r2SCAN predicts that Li3Sr2C6O6N6F (P63/m) has a heat capacity at 50 K and constant volume of 50 J/(mol K), a heat capacity at 100 K and constant volume of 142 J/(mol K), a heat capacity at 200 K and constant volume of 266 J/(mol K), a heat capacity at 298 K and constant volume of 346 J/(mol K), a heat capacity at 600 K and constant volume of 480 J/(mol K) and a heat capacity at 1000 K and constant volume of 545 J/(mol K).
r²SCAN+rVV10 predicts that Rb5TlCl6 (C2/m, #12) has a heat capacity at 50 K and constant volume of 172 J/(mol K), a heat capacity at 100 K and constant volume of 253 J/(mol K), a heat capacity at 200 K and constant volume of 287 J/(mol K), a heat capacity at 298 K and constant volume of 294 J/(mol K), a heat capacity at 600 K and constant volume of 298 J/(mol K) and a heat capacity at 1000 K and constant volume of 299 J/(mol K).
r2SCAN gives 15R-zinc(II) sulfide (ZnS) (R3m, #160) a heat capacity at 50 K and constant volume of 11.6 J/(mol K), a heat capacity at 100 K and constant volume of 25.4 J/(mol K), a heat capacity at 200 K and constant volume of 40.0 J/(mol K), a heat capacity at 298 K and constant volume of 45.0 J/(mol K), a heat capacity at 600 K and constant volume of 48.6 J/(mol K) and a heat capacity at 1000 K and constant volume of 49.4 J/(mol K). Measurements on ZnS (sphalerite, F-43m) find a heat capacity of 46 J/(mol K).
r2SCAN gives C15 ScNi2 a heat capacity at 50 K and constant volume of 14.7 J/(mol K), a heat capacity at 100 K and constant volume of 42.0 J/(mol K), a heat capacity at 200 K and constant volume of 63.3 J/(mol K), a heat capacity at 298 K and constant volume of 69.3 J/(mol K), a heat capacity at 600 K and constant volume of 73.5 J/(mol K) and a heat capacity at 1000 K and constant volume of 74.4 J/(mol K).
r²SCAN+rVV10 gives cadmium(II) sulfide (CdS) (P63mc, #186) a heat capacity at 50 K and constant volume of 17.6 J/(mol K), a heat capacity at 100 K and constant volume of 30.0 J/(mol K), a heat capacity at 200 K and constant volume of 42.4 J/(mol K), a heat capacity at 298 K and constant volume of 46.2 J/(mol K), a heat capacity at 600 K and constant volume of 49.0 J/(mol K) and a heat capacity at 1000 K and constant volume of 49.6 J/(mol K). In experiments on CdS (wurtzite, P63mc), the heat capacity is 48.6 J/(mol K) (single crystal, 298 K).
r2SCAN predicts that Sr2ZnUO6 (P21/c) has a heat capacity at 50 K and constant volume of 46 J/(mol K), a heat capacity at 100 K and constant volume of 110 J/(mol K), a heat capacity at 200 K and constant volume of 180 J/(mol K), a heat capacity at 298 K and constant volume of 210 J/(mol K), a heat capacity at 600 K and constant volume of 238 J/(mol K) and a heat capacity at 1000 K and constant volume of 245 J/(mol K).
r²SCAN+rVV10 gives CdCON2H4Cl2 (P-1) a heat capacity at 50 K and constant volume of 48 J/(mol K), a heat capacity at 100 K and constant volume of 90 J/(mol K), a heat capacity at 200 K and constant volume of 131 J/(mol K), a heat capacity at 298 K and constant volume of 155 J/(mol K), a heat capacity at 600 K and constant volume of 199 J/(mol K) and a heat capacity at 1000 K and constant volume of 227 J/(mol K).
r²SCAN+rVV10 predicts that Sc2TeS2 (Immm, #71) has a heat capacity at 50 K and constant volume of 30.0 J/(mol K), a heat capacity at 100 K and constant volume of 68.5 J/(mol K), a heat capacity at 200 K and constant volume of 103.5 J/(mol K), a heat capacity at 298 K and constant volume of 114.5 J/(mol K), a heat capacity at 600 K and constant volume of 122.0 J/(mol K) and a heat capacity at 1000 K and constant volume of 123.5 J/(mol K).
r2SCAN predicts that AuCrS4 (P2/m) has a heat capacity at 50 K and constant volume of 26.4 J/(mol K), a heat capacity at 100 K and constant volume of 67.2 J/(mol K), a heat capacity at 200 K and constant volume of 115.2 J/(mol K), a heat capacity at 298 K and constant volume of 132.0 J/(mol K), a heat capacity at 600 K and constant volume of 144.6 J/(mol K) and a heat capacity at 1000 K and constant volume of 148.2 J/(mol K).
r2SCAN predicts that Heusler Ni2HfGa has a heat capacity at 50 K and constant volume of 32.4 J/(mol K), a heat capacity at 100 K and constant volume of 69.6 J/(mol K), a heat capacity at 200 K and constant volume of 90.4 J/(mol K), a heat capacity at 298 K and constant volume of 95.6 J/(mol K), a heat capacity at 600 K and constant volume of 98.8 J/(mol K) and a heat capacity at 1000 K and constant volume of 99.2 J/(mol K).
r2SCAN gives praseodymium orthotantalate (PrTaO4) (P21/c, #14) a heat capacity at 50 K and constant volume of 21.6 J/(mol K), a heat capacity at 100 K and constant volume of 51.6 J/(mol K), a heat capacity at 200 K and constant volume of 94.2 J/(mol K), a heat capacity at 298 K and constant volume of 116.4 J/(mol K), a heat capacity at 600 K and constant volume of 139.2 J/(mol K) and a heat capacity at 1000 K and constant volume of 145.8 J/(mol K).
r2SCAN gives Ti6C2N (P42/mnm, #136) a heat capacity at 50 K and constant volume of 13.5 J/(mol K), a heat capacity at 100 K and constant volume of 63.9 J/(mol K), a heat capacity at 200 K and constant volume of 135.9 J/(mol K), a heat capacity at 298 K and constant volume of 171.9 J/(mol K), a heat capacity at 600 K and constant volume of 208.8 J/(mol K) and a heat capacity at 1000 K and constant volume of 218.7 J/(mol K).
r2SCAN predicts that Nd2As4O9 (P-1, #2) has a heat capacity at 50 K and constant volume of 66 J/(mol K), a heat capacity at 100 K and constant volume of 146 J/(mol K), a heat capacity at 200 K and constant volume of 242 J/(mol K), a heat capacity at 298 K and constant volume of 292 J/(mol K), a heat capacity at 600 K and constant volume of 348 J/(mol K) and a heat capacity at 1000 K and constant volume of 364 J/(mol K).
r²SCAN+rVV10 gives ScOI (C2/m) a heat capacity at 50 K and constant volume of 19.8 J/(mol K), a heat capacity at 100 K and constant volume of 35.4 J/(mol K), a heat capacity at 200 K and constant volume of 54.3 J/(mol K), a heat capacity at 298 K and constant volume of 63.3 J/(mol K), a heat capacity at 600 K and constant volume of 71.4 J/(mol K) and a heat capacity at 1000 K and constant volume of 73.5 J/(mol K).
r2SCAN predicts that Ca2SnO2S2 (C2/m, #12) has a heat capacity at 50 K and constant volume of 30.8 J/(mol K), a heat capacity at 100 K and constant volume of 78.4 J/(mol K), a heat capacity at 200 K and constant volume of 129.5 J/(mol K), a heat capacity at 298 K and constant volume of 149.8 J/(mol K), a heat capacity at 600 K and constant volume of 167.3 J/(mol K) and a heat capacity at 1000 K and constant volume of 172.2 J/(mol K).
r²SCAN+U gives AgCoPO4 (P-1) a heat capacity at 50 K and constant volume of 30.8 J/(mol K), a heat capacity at 100 K and constant volume of 63.0 J/(mol K), a heat capacity at 200 K and constant volume of 102.2 J/(mol K), a heat capacity at 298 K and constant volume of 124.6 J/(mol K), a heat capacity at 600 K and constant volume of 155.4 J/(mol K) and a heat capacity at 1000 K and constant volume of 166.6 J/(mol K).
r²SCAN+rVV10 gives ordered W0.5Mo0.5SeS (P3m1, #156) a heat capacity at 50 K and constant volume of 11.7 J/(mol K), a heat capacity at 100 K and constant volume of 33.0 J/(mol K), a heat capacity at 200 K and constant volume of 57.3 J/(mol K), a heat capacity at 298 K and constant volume of 66.0 J/(mol K), a heat capacity at 600 K and constant volume of 72.3 J/(mol K) and a heat capacity at 1000 K and constant volume of 74.1 J/(mol K).
r2SCAN gives ordered Cs0.5Li0.5F (C2/c, #15) a heat capacity at 50 K and constant volume of 15.2 J/(mol K), a heat capacity at 100 K and constant volume of 26.4 J/(mol K), a heat capacity at 200 K and constant volume of 38.0 J/(mol K), a heat capacity at 298 K and constant volume of 43.2 J/(mol K), a heat capacity at 600 K and constant volume of 48.0 J/(mol K) and a heat capacity at 1000 K and constant volume of 49.2 J/(mol K).
r2SCAN predicts that NaCrSeS (R3m, #160) has a heat capacity at 50 K and constant volume of 19.2 J/(mol K), a heat capacity at 100 K and constant volume of 54.8 J/(mol K), a heat capacity at 200 K and constant volume of 84.0 J/(mol K), a heat capacity at 298 K and constant volume of 92.0 J/(mol K), a heat capacity at 600 K and constant volume of 97.6 J/(mol K) and a heat capacity at 1000 K and constant volume of 99.2 J/(mol K).
r²SCAN+rVV10 predicts that PtGeSe4 (C2/m, #12) has a heat capacity at 50 K and constant volume of 40.2 J/(mol K), a heat capacity at 100 K and constant volume of 95.4 J/(mol K), a heat capacity at 200 K and constant volume of 132.0 J/(mol K), a heat capacity at 298 K and constant volume of 141.6 J/(mol K), a heat capacity at 600 K and constant volume of 147.6 J/(mol K) and a heat capacity at 1000 K and constant volume of 148.8 J/(mol K).
r2SCAN gives CaSnRuO6 (P-31c, #163) a heat capacity at 50 K and constant volume of 27.0 J/(mol K), a heat capacity at 100 K and constant volume of 71.1 J/(mol K), a heat capacity at 200 K and constant volume of 137.7 J/(mol K), a heat capacity at 298 K and constant volume of 173.7 J/(mol K), a heat capacity at 600 K and constant volume of 208.8 J/(mol K) and a heat capacity at 1000 K and constant volume of 218.7 J/(mol K).
r2SCAN predicts that cubic beryllium nitride (Be3N2) has a heat capacity at 50 K and constant volume of 0.5 J/(mol K), a heat capacity at 100 K and constant volume of 5.5 J/(mol K), a heat capacity at 200 K and constant volume of 33.5 J/(mol K), a heat capacity at 298 K and constant volume of 62.0 J/(mol K), a heat capacity at 600 K and constant volume of 102.0 J/(mol K) and a heat capacity at 1000 K and constant volume of 116.0 J/(mol K). In the lab, it shows a heat capacity of 67.2 J/(mol K) (α, Mn2O3 type).
r2SCAN predicts that CuRhAsO6 (P-31c) has a heat capacity at 50 K and constant volume of 17.1 J/(mol K), a heat capacity at 100 K and constant volume of 56.7 J/(mol K), a heat capacity at 200 K and constant volume of 124.2 J/(mol K), a heat capacity at 298 K and constant volume of 164.7 J/(mol K), a heat capacity at 600 K and constant volume of 206.1 J/(mol K) and a heat capacity at 1000 K and constant volume of 217.8 J/(mol K).
r2SCAN predicts that Cu2SiS3 (Cmc21) has a heat capacity at 50 K and constant volume of 33.6 J/(mol K), a heat capacity at 100 K and constant volume of 72.0 J/(mol K), a heat capacity at 200 K and constant volume of 114.0 J/(mol K), a heat capacity at 298 K and constant volume of 130.2 J/(mol K), a heat capacity at 600 K and constant volume of 144.0 J/(mol K) and a heat capacity at 1000 K and constant volume of 147.6 J/(mol K).